Calculations on LaYRuPd in F-43m with r2SCAN meta-GGA yield an interband ε2 (0.5 eV) of 71, an interband ε2 (0.75 eV) of 52, an interband ε2 (1 eV) of 48, an interband ε2 (1.25 eV) of 31, an interband ε2 (1.5 eV) of 25 and an interband ε2 (2 eV) of 17.